{"formula": "Zr2SbP", "sg": "P63/mmc", "xc": "HSE06 + spin-orbit coupling", "intrinsic a-axis thermopower at 300 K [μV/K]": -22, "intrinsic a-axis thermopower at 600 K [μV/K]": -23, "intrinsic a-axis thermopower at 900 K [μV/K]": -17, "Sc (undoped, 300 K) [μV/K]": -25, "Sc (undoped, 600 K) [μV/K]": -34, "Sc (undoped, 900 K) [μV/K]": -36}
{"formula": "NbSeCl3", "sg": "P2/c", "xc": "r²SCAN + spin-orbit coupling", "remark": "The undoped crystal's own electrons and holes change the coefficient by 10 μV/K or more up to 10¹⁹ per cm³ at 900 K, and the second set's often at heavier doping and lower temperature too. Those values hang on the gap, and on giving electrons and holes the same relaxation time. r2SCAN usually makes a gap too narrow. HSE06 gives these bands a gap of 1.81 eV", "Seebeck coefficient α without doping (second most conductive axis, T = 600 K) [μV/K]": 272, "Seebeck coefficient α without doping (second most conductive axis, T = 900 K) [μV/K]": 176, "Seebeck coefficient S of the undoped material at 600 K along the principal axis of lowest conductivity [μV/K]": 310, "Seebeck coefficient S of the undoped material at 900 K along the principal axis of lowest conductivity [μV/K]": 222}
{"formula": "BiInPd2Hf2", "sg": "I-42d", "xc": "HSE06 + spin-orbit coupling", "thermopower S (undoped, T = 300 K) [μV/K]": -194, "thermopower S (undoped, T = 600 K) [μV/K]": -87, "thermopower S (undoped, T = 900 K) [μV/K]": -59}
{"formula": "In5As3S3", "sg": "Pmm2", "xc": "r²SCAN + spin-orbit coupling", "remark": "The undoped crystal's own electrons and holes change the coefficient by 10 μV/K or more up to 10¹⁸ per cm³ at 900 K, and the second set's often at heavier doping and lower temperature too. Those values hang on the gap, and on giving electrons and holes the same relaxation time. r2SCAN usually makes a gap too narrow. HSE06 gives these bands a gap of 0.98 eV", "thermopower S (undoped, b direction, 600 K) [μV/K]": -639, "thermopower S (undoped, b direction, 900 K) [μV/K]": -453, "Sc (undoped, 600 K) [μV/K]": -432, "Sc (undoped, 900 K) [μV/K]": -331}
{"formula": "InLaGeS4", "sg": "P21", "xc": "r²SCAN + spin-orbit coupling", "Seebeck coefficient along the maximum-conductivity direction at zero doping and T = 900 K [μV/K]": 573, "Seebeck coefficient α without doping (second most conductive axis, T = 900 K) [μV/K]": -526, "Seebeck coefficient S of the undoped material at 900 K along the principal axis of lowest conductivity [μV/K]": 140}
{"formula": "Bi2In2Se5", "sg": "P-3m1", "xc": "r²SCAN + spin-orbit coupling", "remark": "The undoped crystal's own electrons and holes change the coefficient by 10 μV/K or more up to 10²⁰ per cm³ at 300 K, up to 10²¹ at 600 K and up to 10²¹ at 900 K, and the second set's often at heavier doping and lower temperature too. Those values, of which some even have their sign reversed, hang on the overlap, and on giving electrons and holes the same relaxation time. r2SCAN can close a real gap. HSE06 gives these bands no gap", "intrinsic a-axis thermopower at 300 K [μV/K]": 11, "intrinsic a-axis thermopower at 600 K [μV/K]": 12, "intrinsic a-axis thermopower at 900 K [μV/K]": 8, "Sc (undoped, 600 K) [μV/K]": -39, "Sc (undoped, 900 K) [μV/K]": -54}